Simulation summary

At the GFN1-xTB (tight binding) level, ordered Sn0.25Si0.75 [No. 12] shows a volume of the conventional unit cell of 382.4 Å³, a number of atoms in the cell of 16 and a volume per atom of 23.90 Å³.

According to revPBE0, ordered In0.8Ga0.2As [No. 44] has a conventional cell volume (20 atoms) of 552.7 Å³ and a volume per atom of 27.63 Å³.

At the rigid-ion Morse (force field) level, BaSrZrSnO6 [Pmmm] shows a cell volume V of 141.7 Å³ and a number of atoms in the cell of 10.

According to DFT-PBEsol, alpha-FeSi2 has a unit cell volume (3 atoms) of 36.58 Å³.